Calculated properties

Ti$_{9}$O$_{2}$N$_{4}$ (space group P$\bar{3}$c1)
functional: r²SCAN
interband ε2 (0.5 eV): 42
interband ε2 (0.75 eV): 37
interband ε2 (1 eV): 34
interband ε2 (1.25 eV): 31
interband ε2 (1.5 eV): 25
interband ε2 (2 eV): 18

MgZr$_{2}$In (space group I4/mmm)
functional: r²SCAN
mean Bader charge (Zr): 0.26 e
mean Bader charge (In): -1.78 e

C8H10N4NiO6S2 (space group P-1)
functional: r²SCAN+rVV10
bulk over shear modulus: 2.23
longitudinal sound speed: 5.07 km/s
transverse sound speed: 2.69 km/s
mean sound speed: 3.00 km/s
Debye temperature: 421 K
minimum lattice thermal conductivity: 1.3 W/(m K)

TaNb3C2As2 (space group P3m1)
functional: r²SCAN
states at the Fermi level per eV per atom of its element (Ta 5d): 0.43
states at the Fermi level per eV per atom of its element (Nb 4d): 0.54
states at the Fermi level per eV per atom of its element (C 2p): 0.077
states at the Fermi level per eV per atom of its element (As 4s): 0.015
states at the Fermi level per eV per atom of its element (As 4p): 0.15

Y$_{3}$CuO$_{6}$ (space group P$\bar{1}$), N$_{\mathrm{O}}$, 2i site at (0.15, 0.29, 0.39), in equilibrium with the host's decomposition products
functional: r²SCAN with HSE06 band edges
formation energy with Fermi level at valence band top (charge +3): 1.76 eV
formation energy with Fermi level at valence band top (charge +2): 2.11 eV
formation energy with Fermi level at valence band top (charge 0): 5.62 eV
formation energy with Fermi level at valence band top (charge -1): 7.63 eV

Gd3CuO6 (space group P-1)
functional: r²SCAN
mean screening shift of O 1s: 0.97 eV

Zn$_{3}$Te$_{2}$Se (space group Cc)
functional: r²SCAN
calculated Kane energy of the transition across the least direct gap: 4.41 eV

MnInCu$_{2}$Se$_{4}$ (space group I$\bar{4}$2m)
functional: GGA-PBEsol
magnetic moment: 0.50 μB/atom

LiRh$_{2}$Si$_{2}$ (space group P4/mbm)
functional: HSE06 + SOC
undoped Seebeck coefficient with scattering by density of states (300 K): -14 μV/K
undoped Seebeck coefficient with scattering by density of states (600 K): -11 μV/K
undoped Seebeck coefficient with scattering by density of states (900 K): -6 μV/K

Ba$_{5}$Cd$_{2}$As$_{4}$O$_{2}$ (space group C2/m)
functional: r²SCAN+rVV10
electron density of states mass: 0.74 m_e
effective density of conduction states at 300 K: 1.6e+19 per cm³
distance to the next conduction band: 0.62 eV
hole mass: 0.48 m_e
hole density of states mass: 0.65 m_e
effective density of valence states at 300 K: 1.3e+19 per cm³

AgBiCuO4 (space group Imma)
functional: HSE
calculated least direct gap: 0.51 eV

Ca$_{4}$NiZn$_{3}$ (space group Pmm2)
functional: r²SCAN
mean Bader basin volume (Ca): 16.7 Å³
mean Bader basin volume (Ni): 32.0 Å³
mean Bader basin volume (Zn): 33.7 Å³

ScLaSr$_{3}$N$_{4}$ (space group P2$_{1}$/c)
functional: r²SCAN+rVV10
magnetic moment: 0.00 μB/atom

HgO (space group P3$_{2}$21), Hg 4f core level, reference: mercury, in space group 166
functional: r²SCAN
binding energy from the valence band top: 98.94 eV
binding energy shift: -0.96 eV
initial state part of the shift: -1.88 eV
screening part of the shift: 0.92 eV

WPt4 (space group I4/m)
functional: GGA-PBEsol
lowest optical phonon at the zone centre (negative if imaginary): 117.0 cm⁻¹

Sb(0001) on a ZnF$_{2}$(100) substrate
functional: r²SCAN+rVV10 with HSE06 band edges
remark: this method failed a lab check: a barrier's change between two metals on one substrate
electron barrier: 0.856 eV
hole barrier: 5.30 eV